* Zn2CdS2Se [#36]: PET-MAD-S 1.6 (machine-learned potential) volume of the unit cell (24 atoms) 535.7 Å³
* SrAs [P-62m]: r²SCAN unit cell volume 371.5 Å³, number of atoms in the cell 12
* zirconium nitride (Zr8N5) [#115]: PBEsol unit cell volume (Z = 1) 189.8 Å³
* K2In2AsP [#2]: r²SCAN volume of the conventional unit cell 362.0 Å³, number of formula units Z 2
* CePdBi [P63/mmc]: LDA unit cell volume (6 atoms) 141.8 Å³, volume per atom 23.64 Å³
* MnVRh2 [P4/mmm]: SevenNet-l3i5 (machine-learned potential) (remark: not the ground state; doubtful: it relaxed to a cell whose proportions differ from the given one's by over 8%) volume of the conventional unit cell 167.0 Å³, number of formula units Z 3
* cesium rubidium iodide (Cs4RbI5) [#87]: r²SCAN cell volume V 1148 Å³, number of atoms in the cell 20
* CdAs2PbO6 [R3]: SCAN+rVV10 unit cell volume (hexagonal axes, Z = 3) 487.1 Å³